Calculations on ilmenite-type MnTiO3 with r2SCAN+U yield a per-axis rms displacement of Mn atoms from equilibrium at 298 K of 0.077 Å, a per-axis rms displacement of Ti atoms from equilibrium at 298 K of 0.065 Å and a per-axis rms displacement of O atoms from equilibrium at 298 K of 0.076 Å.

With r2SCAN, we obtain for NaTl2RhF6 (space group Fm-3m, no. 225) a per-axis rms displacement of Na atoms from equilibrium at 298 K of 0.110 Å, a per-axis rms displacement of Tl atoms from equilibrium at 298 K of 0.146 Å, a per-axis rms displacement of Rh atoms from equilibrium at 298 K of 0.087 Å and a per-axis rms displacement of F atoms from equilibrium at 298 K of 0.146 Å.

Calculations on Ba2GaSnP (space group P21/m) with r2SCAN+rVV10 yield a per-axis rms displacement of Ba atoms from equilibrium at 298 K of 0.116 Å, a per-axis rms displacement of Ga atoms from equilibrium at 298 K of 0.115 Å, a per-axis rms displacement of Sn atoms from equilibrium at 298 K of 0.115 Å and a per-axis rms displacement of P atoms from equilibrium at 298 K of 0.112 Å.

With r2SCAN, we obtain for LiNd2OsO6 (space group P21/c) a per-axis rms displacement of Li atoms from equilibrium at 298 K of 0.122 Å, a per-axis rms displacement of Nd atoms from equilibrium at 298 K of 0.073 Å, a per-axis rms displacement of Os atoms from equilibrium at 298 K of 0.059 Å and a per-axis rms displacement of O atoms from equilibrium at 298 K of 0.082 Å.